N vacancy in Mg4TiN4 in P-1 (site 2i at 0.34 0.32 0.53, in the growth that favours it most) was studied in r2SCAN with HSE06 band edges, where its formation energy (E$_{F}$ = E$_{g}$/2) equals 0.02 eV.

An arsenic-for-silicon substitution in SrSi$_{7}$P$_{10}$ in P1 (1a site (0.42, 0.3, 0.74), most favorable growth conditions for the defect) was studied in r2SCAN with HSE06 band edges, where its formation energy (E$_{F}$ = E$_{g}$/2) equals 0.91 eV.

Within r2SCAN, TiCu$_{2}$Sb in P4/mmm is found to have a D(E$_{F}$) with spin-orbit interaction of 0.42 per eV per atom.

Within r2SCAN, GaCaSiH in P3m1 is found to have a m$_{e}$* in the ab plane of 0.23 m₀ and an electron mass parallel to the c-axis of 0.53 m₀.